Computed values

a-ZnInSnOx (Zn:In:Sn = 64:18:18) by r²SCAN+rVV10 (remark: a learned potential made the glass) -> Cahill-Pohl minimum thermal conductivity at 300 K 0.94 W/(m K), Cahill-Pohl minimum thermal conductivity at high temperature 1.1 W/(m K), longitudinal speed of sound 5.17 km/s, transverse speed of sound 2.51 km/s
a-La0.53Ta0.27Al0.15Hf0.05O1.8 by r²SCAN+rVV10 (remark: a learned potential made the glass) -> Cahill-Pohl minimum thermal conductivity at 300 K 0.76 W/(m K), Cahill-Pohl minimum thermal conductivity at high temperature 0.82 W/(m K), longitudinal speed of sound 4.39 km/s, transverse speed of sound 2.24 km/s
a-Y0.86La0.08Al0.06Ox by r²SCAN+rVV10 (remark: a learned potential made the glass) -> Cahill-Pohl minimum thermal conductivity at 300 K 0.94 W/(m K), Cahill-Pohl minimum thermal conductivity at high temperature 1.1 W/(m K), longitudinal speed of sound 5.54 km/s, transverse speed of sound 2.92 km/s
a-Si0.86Ti0.14Ox by r²SCAN+rVV10 (remark: a learned potential made the glass; the cells have voids) -> Cahill-Pohl minimum thermal conductivity at 300 K 0.99 W/(m K), Cahill-Pohl minimum thermal conductivity at high temperature 1.1 W/(m K), longitudinal speed of sound 5.56 km/s, transverse speed of sound 3.26 km/s
a-Se0.77Si0.23 by r²SCAN+rVV10 (remark: a learned potential made the glass; its conductivities tend to be high) -> Cahill-Pohl minimum thermal conductivity at 300 K 0.24 W/(m K), Cahill-Pohl minimum thermal conductivity at high temperature 0.24 W/(m K), longitudinal speed of sound 2.06 km/s, transverse speed of sound 1.09 km/s
a-Te0.82Ag0.18 by r²SCAN+rVV10 (remark: a learned potential made the glass; its conductivities tend to be high) -> Cahill-Pohl minimum thermal conductivity at 300 K 0.27 W/(m K), Cahill-Pohl minimum thermal conductivity at high temperature 0.28 W/(m K), longitudinal speed of sound 2.47 km/s, transverse speed of sound 1.28 km/s
a-In0.65Hf0.24Zr0.11O1.68 by r²SCAN+rVV10 (remark: a learned potential made the glass) -> Cahill-Pohl minimum thermal conductivity at 300 K 0.88 W/(m K), Cahill-Pohl minimum thermal conductivity at high temperature 0.97 W/(m K), longitudinal speed of sound 4.81 km/s, transverse speed of sound 2.43 km/s
a-C-Si (11 at.% Si, balance C, density 3.020 g/cm³) by r²SCAN+rVV10 (remark: a learned potential made the glass) -> Cahill-Pohl minimum thermal conductivity at 300 K 1.9 W/(m K), Cahill-Pohl minimum thermal conductivity at high temperature 4.3 W/(m K), longitudinal speed of sound 13.5 km/s, transverse speed of sound 8.15 km/s
amorphous silicon-hydrogen (82 at.% Si and 18 at.% H, density 2.229 g/cm³) by r²SCAN+rVV10 (remark: a learned potential made the glass) -> Cahill-Pohl minimum thermal conductivity at 300 K 1.1 W/(m K), Cahill-Pohl minimum thermal conductivity at high temperature 1.3 W/(m K), longitudinal speed of sound 7.44 km/s, transverse speed of sound 4.26 km/s
a-Si0.4Ge0.28W0.24Ti0.08O2.24 by r²SCAN+rVV10 (remark: a learned potential made the glass) -> Cahill-Pohl minimum thermal conductivity at 300 K 0.68 W/(m K), Cahill-Pohl minimum thermal conductivity at high temperature 0.72 W/(m K), longitudinal speed of sound 3.78 km/s, transverse speed of sound 2.24 km/s
a-InZnSnOx (In:Zn:Sn = 49:26:25) by r²SCAN+rVV10 (remark: a learned potential made the glass) -> Cahill-Pohl minimum thermal conductivity at 300 K 0.90 W/(m K), Cahill-Pohl minimum thermal conductivity at high temperature 1.0 W/(m K), longitudinal speed of sound 4.99 km/s, transverse speed of sound 2.46 km/s
amorphous Al2O3-MgO-SiO2 (molar ratio 42.9:47.1:10) by r²SCAN+rVV10 (remark: a learned potential made the glass) -> Cahill-Pohl minimum thermal conductivity at 300 K 1.4 W/(m K), Cahill-Pohl minimum thermal conductivity at high temperature 1.8 W/(m K), longitudinal speed of sound 7.45 km/s, transverse speed of sound 4.18 km/s
a-Si0.78Zr0.22Ox by r²SCAN+rVV10 (remark: a learned potential made the glass) -> Cahill-Pohl minimum thermal conductivity at 300 K 0.97 W/(m K), Cahill-Pohl minimum thermal conductivity at high temperature 1.1 W/(m K), longitudinal speed of sound 5.39 km/s, transverse speed of sound 3.13 km/s
a-SiN (density 2.854 g/cm³) by r²SCAN+rVV10 (remark: a learned potential made the glass) -> Cahill-Pohl minimum thermal conductivity at 300 K 1.5 W/(m K), Cahill-Pohl minimum thermal conductivity at high temperature 2.2 W/(m K), longitudinal speed of sound 9.60 km/s, transverse speed of sound 5.70 km/s